According to DFT-r2SCAN, ScPd5Al in P4/mmm has a reflectance (450 nm) of 58 %, a reflectance (550 nm) of 57 %, a reflectance (633 nm) of 53 % and a reflectance (650 nm) of 52 %.
According to r2SCAN+rVV10, SrAlAs in Pnma has an electrons per atom (filled shells, Al 3p) of 2.2, an electrons per atom (filled shells, As 4s) of 1.6, a band centre from the Fermi level (filled shells, As 4s) of -11.30 eV, an electrons per atom (filled shells, As 4p) of 4.4 and a band centre from the Fermi level (filled shells, As 4p) of -2.92 eV.
At the DFT-r2SCAN level, CoMoBaP2 in I-4m2 shows a field gradient Vzz (Ba) of -11.6 ×10²¹ V/m², a field gradient's asymmetry (Ba) of 0.01, a quadrupole coupling size (Ba) of 66.5 MHz, a highest NQR line (Ba) of 33.2 MHz, a field gradient Vzz (Mo) of 4.33 ×10²¹ V/m² and a field gradient's asymmetry (Mo) of 0.01.
According to r2SCAN+rVV10, Sn3MgSe4 in R-3m has an electrons per atom (filled shells, Sn 5s) of 1.9, a band centre from the Fermi level (filled shells, Sn 5s) of -6.60 eV, an electrons per atom (filled shells, Sn 5p) of 1.7, an electrons per atom (filled shells, Se 4p) of 4.7 and a band centre from the Fermi level (filled shells, Se 4p) of -3.81 eV.
According to DFT-r2SCAN, Ca7Tl3N2 in Cmmm has a resistivity times mean free path along worst axis of 56.7 ×10⁻¹⁶ Ω m².
According to r2SCAN+SOC, W substituting for Mo in HfZrMoN3 in P63mc (1 in 8) (remark: doubtful: it includes the strain energy of another functional's geometry) has a substitution energy of 0.26 eV.
According to DFT-r2SCAN, the crystalline Ta3Ni–a-HfO2 interface, with 7 O/nm² at the interface (remark: a learned potential made the glass; this method failed its lab check) has an effective work function of 4.007 eV.
At the r2SCAN+D3(BJ) level, ZnGeO3 in P-1 (on the lattice of ZnTiO3) shows a lowest optical phonon at the zone centre (negative if imaginary) of 89.32 cm⁻¹, a mean electronic relative permittivity of 3.241 and a long-wavelength refractive index (mean over directions) of 1.800.
At the DFT-r2SCAN level, KNa2CuF8 in P-1 shows a magnetic moment of 0.00 μB per atom.
According to DFT-r2SCAN, Ag3CuNa2Cl6 in C2 (-1.2% equibiaxial strain in (100)) has a mean in-plane stress, positive in tension of -0.272 GPa.
At the r2SCAN+rVV10 level, HfAg2Rb2Te4 in C222 shows a calculated band gap of 1.67 eV.
According to the study of a defect (r2SCAN+rVV10, along one configuration coordinate), an oxygen atom occupying a fluorine lattice site (O_F) in PdF4 (palladium tetrafluoride) in Fdd2 has a room-temperature width of the acceptor's emission band of 0.20 eV.